Simulation summary

Formula & Symmetry & Method & Result \\
\hline
TiIrCu2 & P4/nmm & DFT (PBEsol) & density of electronic states g(E) within roughly 0.2 eV on either side of the Fermi level 0.604 states/eV per atom \\
Ac1 Co3 F12 K2 & R$\bar{3}$ & r2SCAN+U & per-atom electron population of the occupied Ac(5f) states 0.4; barycentre of the filled part of the Ac 5f band referenced to the Fermi energy -4.01 eV; per-atom electron population of the occupied F(2p) states 5.7; barycentre of the filled part of the F 2p band referenced to the Fermi energy -3.79 eV \\
Mo1 Nb10 & C2/m & PET-OMat-S (machine-learned potential) & ΔH$_f$ 0.0 eV atom⁻¹ \\
Al2 Ta3 & P4$_1$32 & DFT (r2SCAN) & shortest Al–Al bond length 2.59 Å; NN Ta–Al separation 2.83 Å \\